DFT results

DFT (r2SCAN) run on In2Cu2SeS3 [#5], at 300 K finished: frequency at 50% cumulative lattice thermal conductivity for 100 nm grains = 43 cm^-1, frequency at 90% cumulative lattice thermal conductivity for 100 nm grains = 84 cm^-1